DFT results

magnesium oxide (No. 166) by DFT-PBEsol → relative energy (rocksalt phase = 0) 59.87 meV/atom
α-BeH2 (Ibam), on the r2SCAN structure by RPA → E_coh 2.74 eV per atom